NASICON-type PbTi4(PO4)6 (gap: HSE06) was studied in the Bethe-Salpeter equation (on r2SCAN's bands), where its binding energy of the lowest singlet exciton by the Bethe-Salpeter equation equals 1.261 eV, its height of the first bright exciton above the lowest singlet equals 0.000 meV, its separation of the lowest singlet from the first that isn't dark equals 0.000 meV, its total oscillator strength of the first bright exciton equals 0.12 per nm³, its best-polarised oscillator strength of the first bright exciton equals 0.3 per nm³ and its height of the lowest singlet exciton above the lowest triplet equals 132.0 meV. Within the Bethe-Salpeter equation (on r2SCAN's bands), potassium trichlorocadmate (KCdCl3) (Pnma) (gap: G0W0) is found to have a binding energy of the lowest singlet exciton by the Bethe-Salpeter equation of 0.760 eV, a height of the first bright exciton above the lowest singlet of 13 meV, a separation of the lowest singlet from the first that isn't dark of 13 meV, a total oscillator strength of the first bright exciton of 0.95 per nm³, a best-polarised oscillator strength of the first bright exciton of 2.9 per nm³ and a height of the lowest singlet exciton above the lowest triplet of 398.1 meV.